Calculated properties

Compound, Space group, Case, Theory, Remark, Lowest q = 0 optical phonon frequency ν_opt (minus sign if imaginary) [cm⁻¹]
Pb2MnTeO6, Fm-3m, -, PET-OMat-S (machine-learned potential), not the ground state, -142.3
Cd3HgSTe3, P3m1, -1% uniaxial strain along [11-20], SOGGA11, -, 22.03